formula  space group  theory  result
AgSe2Y  P3m1  r²SCAN  computed bandgap 1.23 eV
BaBiLi  P63/mmc  r²SCAN  ρ 5.81 g/cc; energy relative to the most stable decomposition products -67 meV per atom; E_coh per atom 3.00 eV/atom
In2Mg2Pd  I4mm  r2SCAN+rVV10  ρ 6.42 g/cc; E_coh per atom 3.01 eV/atom; total density of states (TDOS) at E_F 0.354 per eV per atom
Al3CoNiRh  P4mm  PBEsol  intraband plasma energy for polarisation parallel to the c axis 4.067 eV; directionally averaged resistivity–mean free path product 12.36 10⁻¹⁶ Ω m²; resistivity–mean free path product in the basal plane 11.52 10⁻¹⁶ Ω m²; c-axis resistivity scaling figure of merit (ρ_0λ) 14.47 10⁻¹⁶ Ω m²; ν_VRH 0.285; speed of sound (longitudinal, polycrystalline) 6.772 km/s